Computed values

PET-MAD-S 1.6 (machine-learned potential) predicts that the (100) facet of HfWSi [Pnma] (3.4 Å thick film) has a surface energy of 3.11 J/m². r²SCAN predicts that the (100) facet of Sr₂SiB₂O₇ [P-42₁m] has a surface energy of 0.72 J/m².